[G₀W₀@r2SCAN, with spin-orbit coupling where it matters, averaged at 300 K, over all directions] SrMg2P2 (P-3m1): mean hole mass by G0W0 = 0.842 mₑ
[r2SCAN+U] Rb2NaTiF6 (Immm, No. 71) (remark: without LO-TO splitting): top optical phonon = 526 cm⁻¹